r²SCAN run on CaNi₂Ge in R3̄m finished: M_tot per f.u. = 0.00 μB
r²SCAN run on Cs₃TlV₂O₆F₂ in P2₁/m finished: total magnetic moment = 0.00 μB/formula unit